the largely disordered LuMo–a-Al2O3 interface, interfacial oxygen 7 nm⁻² was studied in r²SCAN (remark: a learned potential made the glass), where its work function of the parted electrode equals 3.323 eV.
the crystalline V3HfN4–a-HfO2 interface, interfacial oxygen 4.5 nm⁻² was studied in r²SCAN (remark: a learned potential made the glass), where its work function of the parted electrode equals 5.692 eV.
Within r²SCAN, the crystalline Zr3TaN4–a-Al2O3 interface (remark: a learned potential made the glass) is found to have a work function of the parted electrode of 4.326 eV and a unrelaxed work of separation of 0.916 J/m².
Within r²SCAN, crystalline ScTaN2 on amorphous Al2O3 with 7 O/nm² between them (remark: a learned potential made the glass) is found to have a work function of the parted electrode of 4.317 eV.
the crystalline IrMo–a-HfO2 interface, interfacial oxygen 2 nm⁻² was studied in r²SCAN (remark: a learned potential made the glass), where its work function of the parted electrode equals 5.214 eV and its unrelaxed work of separation equals 2.525 J/m².
Within r²SCAN, GaLa on amorphous HfO2 (remark: a learned potential made the glass) is found to have a work function of the parted electrode of 2.62 eV and a unrelaxed work of separation of 2.58 J/m².